First-principles data

Within r²SCAN+rVV10, ZrSe3(001) covered by Co2Si(101) is found to have a shortest distance across of 2.16 Å and an interface dipole of 0.21 eV.

InSe(0001) (P-6m2) covered by PtSn(10-10) was studied in r²SCAN+rVV10, where its shortest distance across equals 3.04 Å and its interface dipole equals 0.10 eV.